First-principles data

CoCu₃ in P6₃/mmc by LDA (remark: another spin order may be lower) → magnetic moment 1.32 μB per formula unit
Nb₆Sn₅ in Immm by r2SCAN → total spin moment 0.00 μB per formula unit
Mn₂FeZnN in P4/mmm by r2SCAN → total moment μ_tot 0.00 μB per formula unit
Zr₂MnB₄ in Immm by HSE06 (remark: another spin order may be lower) → magnetic moment per formula unit 3.45 μB
In₂SbPo₂ in P3̄m1 by r²SCAN+rVV10 → total spin moment 0.00 μB/formula unit
NiCo3 in Pmmm by r2SCAN (remark: another spin order may be lower) → total spin moment 6.28 μB per formula unit
Sr₂FeWO₆ in Fm3̄m by v2-sregTM (remark: doubtful: the run may have ended in a false, metastable or unconverged electronic or spin state; another spin order may be lower) → magnetic moment 1.61 μB/formula unit
Sc₂MnAuC in P4/mmm by optPBE-vdW (remark: not the ground state) → net moment 1.79 μB/formula unit
Y₂CuAl in Fm3̄m by r2SCAN → total magnetization per formula unit 0.00 μB
Cu₃Mo₂O₁₀ in P2₁/c by r²SCAN+U (remark: the magnetic order is undecided) → magnetic moment 1.00 μB/formula unit
RbGaO₂ in Pbca by r²SCAN+rVV10 → total magnetic moment 0.00 μB per formula unit
HfTaN₃ in Pnma by r2SCAN → total magnetic moment 0.00 μB per formula unit
MgCoGe₂O₆ in C2/c by r2SCAN → total magnetic moment 0.00 μB/formula unit
Li₃₂Hf₁₆AsN₃₁ in P3m1 by r2SCAN → total magnetic moment 0.00 μB per formula unit
Ni₂Rh₂O₅ in P1 by r²SCAN+U → magnetic moment per formula unit 0.67 μB
MoOBr₂ in Immm by r²SCAN+U+rVV10 → magnetic moment per formula unit 0.00 μB